Simulation summary

compound  functional  remark  result
titanium tantalum oxide glass (Ta/(Ti+Ta) = 0.11)  r2SCAN+rVV10  a learned potential made the glass  specific heat capacity in the harmonic approximation at 500 K 0.700 J/g·K; specific heat capacity in the harmonic approximation at 600 K 0.727 J/g·K
Al-Y-Si-O-N glass (cation ratio Al:Y:Si = 38:32:30, N/(N+O) = 0.13)  r2SCAN+rVV10  a learned potential made the glass  specific heat capacity in the harmonic approximation at 100 K 0.213 J/g·K; specific heat capacity in the harmonic approximation at 150 K 0.339 J/g·K; specific heat capacity in the harmonic approximation at 200 K 0.443 J/g·K; specific heat capacity in the harmonic approximation at 250 K 0.527 J/g·K; specific heat capacity in the harmonic approximation at 300 K 0.593 J/g·K; specific heat capacity in the harmonic approximation at 400 K 0.686 J/g·K
amorphous Fe57Co21B17C5  r²SCAN  a learned potential made the glass  specific heat capacity in the harmonic approximation at 500 K 0.502 J/g·K; specific heat capacity in the harmonic approximation at 600 K 0.512 J/g·K
amorphous Si89Zr11 oxynitride with 40% N  r2SCAN+rVV10  a learned potential made the glass  specific heat capacity in the harmonic approximation at 100 K 0.201 J/g·K; specific heat capacity in the harmonic approximation at 150 K 0.339 J/g·K; specific heat capacity in the harmonic approximation at 200 K 0.460 J/g·K; specific heat capacity in the harmonic approximation at 250 K 0.563 J/g·K; specific heat capacity in the harmonic approximation at 300 K 0.650 J/g·K; specific heat capacity in the harmonic approximation at 400 K 0.780 J/g·K
non-crystalline Fe–Co–Hf–Zr (46 at.% Fe, 35 at.% Co, 10 at.% Hf and 9 at.% Zr)  r²SCAN  a learned potential made the glass; some cells are partly ordered  specific heat capacity in the harmonic approximation at 100 K 0.204 J/g·K; specific heat capacity in the harmonic approximation at 150 K 0.265 J/g·K; specific heat capacity in the harmonic approximation at 200 K 0.295 J/g·K; specific heat capacity in the harmonic approximation at 250 K 0.311 J/g·K; specific heat capacity in the harmonic approximation at 300 K 0.320 J/g·K; specific heat capacity in the harmonic approximation at 400 K 0.330 J/g·K
amorphous Si49Al17B17Mg17 oxide  r2SCAN+rVV10  a learned potential made the glass  specific heat capacity in the harmonic approximation at 500 K 1.03 J/g·K; specific heat capacity in the harmonic approximation at 600 K 1.09 J/g·K
non-crystalline Ni–Zn (57 at.% Ni and 43 at.% Zn)  r²SCAN  a learned potential made the glass; some cells are partly ordered  specific heat capacity in the harmonic approximation at 500 K 0.395 J/g·K; specific heat capacity in the harmonic approximation at 600 K 0.398 J/g·K
Si-Y-O-N glass (cation ratio Si:Y = 75:25, N/(N+O) = 0.4)  r2SCAN+rVV10  a learned potential made the glass  specific heat capacity in the harmonic approximation at 100 K 0.202 J/g·K; specific heat capacity in the harmonic approximation at 150 K 0.325 J/g·K; specific heat capacity in the harmonic approximation at 200 K 0.430 J/g·K; specific heat capacity in the harmonic approximation at 250 K 0.518 J/g·K; specific heat capacity in the harmonic approximation at 300 K 0.590 J/g·K; specific heat capacity in the harmonic approximation at 400 K 0.697 J/g·K
Si-Al-O-N glass (cation ratio Si:Al = 76:24, N/(N+O) = 0.57)  r2SCAN+rVV10  a learned potential made the glass  specific heat capacity in the harmonic approximation at 100 K 0.192 J/g·K; specific heat capacity in the harmonic approximation at 150 K 0.349 J/g·K; specific heat capacity in the harmonic approximation at 200 K 0.491 J/g·K; specific heat capacity in the harmonic approximation at 250 K 0.613 J/g·K; specific heat capacity in the harmonic approximation at 300 K 0.716 J/g·K; specific heat capacity in the harmonic approximation at 400 K 0.870 J/g·K
amorphous Si oxynitride with 26% N  r2SCAN+rVV10  a learned potential made the glass; the cells have voids  specific heat capacity in the harmonic approximation at 500 K 0.965 J/g·K; specific heat capacity in the harmonic approximation at 600 K 1.03 J/g·K
Si-O-N glass (N/(N+O) = 0.76)  r2SCAN+rVV10  a learned potential made the glass  specific heat capacity in the harmonic approximation at 500 K 0.957 J/g·K; specific heat capacity in the harmonic approximation at 600 K 1.03 J/g·K
Si0.143C0.857:H glass (37 at.% H, ρ = 2.378 g/cm³)  r2SCAN+rVV10  a learned potential made the glass; the glass is under strong stress  specific heat capacity in the harmonic approximation at 100 K 0.171 J/g·K; specific heat capacity in the harmonic approximation at 150 K 0.337 J/g·K; specific heat capacity in the harmonic approximation at 200 K 0.511 J/g·K; specific heat capacity in the harmonic approximation at 250 K 0.686 J/g·K; specific heat capacity in the harmonic approximation at 300 K 0.857 J/g·K; specific heat capacity in the harmonic approximation at 400 K 1.17 J/g·K